Calculated properties

Calculations on Cd3Se2S [#9] with hybrid DFT (HSE06) yield a unit-cell volume (24 atoms) of 666.5 Å³.
With PBE+U, we obtain for RbCr4F13 [#82] a volume of the conventional unit cell of 527.0 Å³ and a number of atoms in the cell of 36.
Calculations on Sr2OTe [#63] with DFT (r2SCAN) yield a volume of the conventional unit cell (16 atoms) of 458.4 Å³.
With DFT (PBEsol), we obtain for Tl2PbI4 [#12] a cell volume of 596.1 Å³, a number of formula units Z of 2 and a volume per atom of 42.58 Å³.